DFT results

Compound	Space group	Case	measured	Theory	Remark	Result
La2FeNiGe4	Amm2, No. 38	-	-	r2SCAN meta-GGA	-	main component Vzz of the EFG tensor at Fe 4.74 ×10²¹ V/m²; EFG asymmetry (Fe) 0.57; main component Vzz of the EFG tensor at Ni 2.10 ×10²¹ V/m²; EFG asymmetry (Ni) 0.58; size of the Ni NMR quadrupolar coupling CQ 8.23 MHz; frequency of the uppermost Ni NQR line 4.34 MHz
Sr5Pt2Sn	Fmmm	Ag substituting for Pt, 1 in 8	-	DFT (PBEsol)	-	ΔE_sub 1.30 eV
BaGaGeF	P4/nmm, No. 129	-	-	r2SCAN meta-GGA	-	E_f -1.85 eV atom⁻¹
Hf2CrPd	P4/mmm, No. 123	-	-	r2SCAN meta-GGA	-	average Bader volume of Hf 15.3 Å³; average Bader volume of Cr 17.3 Å³; average Bader volume of Pd 21.5 Å³
GdCuSTe	R-3m, No. 166	-	-	TASK	-	total magnetic moment per atom 1.75 μB per atom
HgGeTe	P3m1	holes	-	r2SCAN + spin-orbit coupling	The undoped crystal's own electrons and holes change the coefficient by 10 μV/K or more up to 10²¹ per cm³ at 300 K, up to 10²¹ at 600 K and up to 10²¹ at 900 K, and the second set's often at heavier doping and lower temperature too. Those values, of which some even have their sign reversed, hang on the overlap, and on giving electrons and holes the same relaxation time. r2SCAN can close a real gap. HSE06 gives these bands no gap	Seebeck coefficient S at T = 900 K and doping concentration 1e+18 cm⁻³ -15 μV K⁻¹; Seebeck coefficient S at T = 900 K and doping concentration 1e+19 cm⁻³ -14 μV K⁻¹; Seebeck coefficient S at T = 900 K and doping concentration 1e+20 cm⁻³ -14 μV K⁻¹; Seebeck coefficient S at T = 900 K and doping concentration 1e+21 cm⁻³ -11 μV K⁻¹
Al	-	-	longitudinal speed of sound = 6.3 km/s (typical value), transverse speed of sound = 3.13 km/s, Debye temperature = 395 K (from electrical resistivity)	vdW-DF3-opt2	-	longitudinal sound velocity 6.47 km/s; transverse acoustic velocity 3.22 km/s; θD 423 K
Ag3Au2In2	C2/m, No. 12	-	-	r2SCAN meta-GGA	-	L* (CIELAB colour) 91; CIELAB a* 0.00; b* coordinate in CIELAB colour space 2; colour coordinate C* (CIELAB) 2